Calculated properties

Task: estimate the DFT-PBE result for TiNbCo4Al2 [P4/mmm, no. 123].
Answer: unit cell volume 102.9 Å³ and number of formula units Z 1

Q: What does DFT-PBEsol give for L12 YbAl3?
A: The unit cell volume (Z = 1) is 73.00 Å³ and the volume per atom is 18.25 Å³.

Task: estimate the r²SCAN+rVV10 result for Li4MoO5 [P-1, no. 2].
Answer: unit cell volume (Z = 2) 173.4 Å³ and volume per atom 8.670 Å³

Q: What does r²SCAN+SOC give for V2TaWGe8 [P-1]?
A: The unit cell volume is 180.4 Å³, the number of formula units Z is 1 and the volume per atom is 15.04 Å³.

Task: estimate the DFT-r2SCAN result for V2CP MAX phase.
Answer: unit cell volume (Z = 2) 88.16 Å³ and volume per atom 11.02 Å³

Q: What does DFT-r2SCAN give for cubic Sr2NiWO6?
A: The unit cell volume is 491.9 Å³ and the number of atoms in the cell is 40.

Q: What does PBE+D3(BJ) give for MoReS2Se2 [P-6m2]?
A: The unit cell volume (6 atoms) is 112.0 Å³.

Task: estimate the DFT-PBE result for SnSiO4 [C2, no. 5].
Answer: unit cell volume 442.2 Å³ and number of formula units Z 4

Q: What does r²SCAN+rVV10 give for AsS [Pbcn, no. 60]?
A: The unit cell volume (64 atoms) is 1428 Å³.

Task: estimate the DFT-PBE result for PdPb2 [I4/mcm, no. 140].
Answer: unit cell volume (12 atoms) 292.6 Å³

Q: What does r²SCAN+rVV10 give for Na2LiGa3Te6 [I-42d]?
A: The unit cell volume is 1544 Å³ and the number of atoms in the cell is 48.

Task: estimate the DFT-r2SCAN result for Hf2Ti4PdSb [Pm, no. 6].
Answer: unit cell volume 144.8 Å³ and number of formula units Z 1

Q: What does MACE-MPA-0 (machine-learned potential) give for Nb12Al5SiC6 [P-62m, no. 189]?
A: The unit cell volume is 350.7 Å³ and the number of atoms in the cell is 24.

Task: estimate the DFT-r2SCAN result for CaSc2O4 [Cmcm].
Answer: unit cell volume 331.4 Å³ and number of atoms in the cell 28

Q: What does DFT-PBEsol give for Li2CuGe [F-43m, no. 216]?
A: The unit cell volume (16 atoms) is 203.6 Å³.

Q: What does DFT-PBEsol give for bcc Fe [Im-3m]?
A: The unit cell volume is 21.59 Å³ and the number of atoms in the cell is 2.

Task: estimate the optB88-vdW result for Cd2Zn2S3Te [P3m1, no. 156].
Answer: unit cell volume 203.1 Å³ and number of formula units Z 1

Q: What does DFT-r2SCAN give for CaPtAuRhO6 [P2/m, no. 10]?
A: The unit cell volume is 119.3 Å³ and the number of formula units Z is 1.

Task: estimate the DFT (LDA) result for Si5C4Ge [I-4, no. 82].
Answer: unit cell volume 233.8 Å³ and number of formula units Z 2

Q: What does DFT-PBEsol give for Ti3In [Pmmn, no. 59]?
A: The unit cell volume is 140.2 Å³ and the number of atoms in the cell is 8.

Q: What does r²SCAN+D3(BJ)-ATM give for MgLa2Al [P4/mmm, no. 123]?
A: The unit cell volume (Z = 1) is 116.4 Å³.

Task: estimate the DFT-r2SCAN result for KLi2Bi [Pmmn, no. 59].
Answer: unit cell volume 232.9 Å³ and number of formula units Z 2

Q: What does rev-vdW-DF2 give for In2H2FBr3 [P3m1, no. 156]?
A: The unit cell volume (8 atoms) is 149.3 Å³ and the volume per atom is 18.66 Å³.

Task: estimate the SCAN result for SrCaSn2O6 [Fm-3m, no. 225].
Answer: unit cell volume 526.4 Å³ and number of formula units Z 4

Q: What does r²SCAN-L give for L10 FeNi?
A: The unit cell volume (2 atoms) is 22.35 Å³ and the volume per atom is 11.18 Å³.

Q: What does DFT-PBE give for AsInS2Te [Imm2, no. 44]?
A: The unit cell volume (20 atoms) is 630.4 Å³.

Task: estimate the r²SCAN+rVV10 result for CsRb(SH)2 [I4/m, no. 87].
Answer: unit cell volume 571.2 Å³ and number of formula units Z 4

Task: estimate the MACE-MPA-0 (machine-learned potential) result for BaTiSn2O6 [P4mm, no. 99] (remark: doubtful: it relaxed to a cell whose proportions differ from the given one's by over 8%).
Answer: unit cell volume 144.5 Å³ and number of formula units Z 1

Q: What does DFT-PBE give for MgBeS4 [P21/c]?
A: The unit cell volume is 199.1 Å³, the number of formula units Z is 2 and the volume per atom is 16.59 Å³.

Q: What does DFT-r2SCAN give for SmMn2Si2 [I4/mmm, no. 139]?
A: The unit cell volume (Z = 2) is 173.4 Å³.

Q: What does HSE06+D3 give for orthorhombic TbMnO3?
A: The unit cell volume is 222.4 Å³ and the number of atoms in the cell is 20.

Q: What does DFT-PBEsol give for SrCa2NSb [P4/mmm, no. 123]?
A: The unit cell volume (5 atoms) is 119.2 Å³.